Simulation summary

monoclinic BaCaVO(PO4)2 in P21/c / r2SCAN+U (remark: the magnetic order is undecided) / largest atomic moment: 0.72 μB / magnetisation: 0.06 T / lead of parallel spins over the best other order: 0.0 meV per magnetic atom
trigonal SrHfTeO6 in P-31c, at 300 K / DFT (r2SCAN) / frequency below which heat is carried (50%): 53 cm-1 / frequency below which heat is carried (90%): 129 cm-1
rhombohedral (NH4)4Rh(NO3)Cl6 in R32 / r2SCAN+rVV10 / electrons per atom (filled shells, H 1s): 0.5 / band centre from the valence band top (filled shells, H 1s): -8.34 eV / electrons per atom (filled shells, Cl 3p): 5.5 / band centre from the valence band top (filled shells, Cl 3p): -2.28 eV
ZrGe in Pnma, Ge 3d core level, reference: germanium, in space group 227 / DFT (r2SCAN) / binding energy from the Fermi level: 28.94 eV / binding energy shift: -0.42 eV / initial state part of the shift: -0.24 eV / screening part of the shift: -0.19 eV
monoclinic Ta2Te3 in C2/m / PBEsol+SOC / phonon energy below which half of the resistivity at 77 K lies: 9.9 meV
CaAuBi in F-43m / DFT-PBEsol / density: 9.24 g/cm³ / energy above competing phases: -85 meV/atom / states at Fermi level: 0.11 per eV per atom
orthorhombic BaAgGe in Imm2 / DFT (r2SCAN) / formation energy: -0.48 eV per atom
double perovskite Sr2FeSbO6 in P21/c / r2SCAN+U / rms displacement at 298 K (Sr, a): 0.080 Å / rms displacement at 298 K (Sr, b): 0.085 Å / rms displacement at 298 K (Sr, c): 0.081 Å / rms displacement at 298 K (Fe, a): 0.062 Å / rms displacement at 298 K (Fe, b): 0.062 Å / rms displacement at 298 K (Fe, c): 0.062 Å
orthorhombic NaGe2N3 in Cmc21 / DFT (r2SCAN) / elastic constant (C11): 307 GPa / elastic constant (C12): 112 GPa / elastic constant (C13): 69.8 GPa / elastic constant (C22): 265 GPa / elastic constant (C23): 74.2 GPa / elastic constant (C33): 292 GPa
NaTaO3/K0.5Na0.5NbO3 on K0.5Na0.5NbO3(001) / a dielectric-dependent hybrid+SOC (remark: this method failed a lab check: barrier for electrons) / electron barrier from the first layer into the second: -0.937 eV
Ba7In4 in P-6m2 / DFT (r2SCAN) / net magnetic moment: 0.03 μB per atom
K2BaPuBr8 in P2/m / r2SCAN+U / energy above hull: 83 meV/atom / density: 3.75 g/cm³
tetragonal Y2ScGa2 in P4/mbm / DFT (r2SCAN) / interband ε2 (3 eV): 8.1 / interband ε2 (5 eV): 10
orthorhombic ScZrGa4 in Immm / DFT (r2SCAN) / nearest neighbours (Ga–Ga): 2.44 Å / nearest neighbours (Sc–Ga): 2.95 Å / nearest neighbours (Zr–Ga): 2.95 Å
trigonal FrAsTeO6 in P312 / DFT (r2SCAN) / electrons per atom (filled shells, As 4s): 0.7 / band centre from the valence band top (filled shells, As 4s): -9.10 eV / electrons per atom (filled shells, As 4p): 1.2 / band centre from the valence band top (filled shells, As 4p): -4.83 eV / electrons per atom (filled shells, Te 5s): 0.8 / band centre from the valence band top (filled shells, Te 5s): -9.29 eV
cubic Ti7Te in Fm-3m, at 6 GPa / DFT (r2SCAN) / lattice constant a: 8.108 Å / density: 5.765 g/cm³ / mean distance to the nearest neighbour: 2.867 Å / shortest distance from Te to its first shell of neighbours: 2.867 Å / longest distance from Te to its first shell of neighbours: 2.867 Å / change in volume: -4.577 %
monoclinic Li3Mn2Cl8 in C2/m / hybrid DFT (HSE06) / sizes of the largest moments within atomic spheres (Mn): 4.15 μB
Gd2O3(110) on SrTiO3(110) / r2SCAN+rVV10 / work of separation: 1.30 J/m² / shortest distance across: 2.27 Å / interface dipole: -0.44 eV
monoclinic AgSnO(AsO4) in C2/c, O 1s photoelectron line, reference: IrO2, in space group 136 / DFT (r2SCAN) / binding energy from the valence band top: 530.05 eV / binding energy shift: 0.05 eV / initial state part of the shift: -1.71 eV / screening part of the shift: 1.76 eV
dhcp La in P63/mmc / DFT (r2SCAN) / colour CIELAB (L*): 89 / colour CIELAB (a*): -2 / colour CIELAB (b*): 2 / colour CIELAB (C*): 3
hexagonal Nd5Bi3 in P63/mcm / r2SCAN+rVV10 / density: 8.85 g/cm³ / energy above competing phases: -23 meV/atom / states at Fermi level: 0.81 per eV per atom
tetragonal YNi4B2 in P42/mnm / DFT (r2SCAN) / absorption of a small sphere in water (400 to 700 nm): 16 μm²/μm³ / absorption of a small sphere in water (700 to 1350 nm): 3.7 μm²/μm³
orthorhombic Y4GaAlO in Cmcm / DFT (r2SCAN) / permittivity at 633 nm (ε1): -2.1 / permittivity at 633 nm (ε2): 16
cubic Co2IrSi in F-43m / DFT (r2SCAN) / states at the Fermi level: 0.56 per eV per atom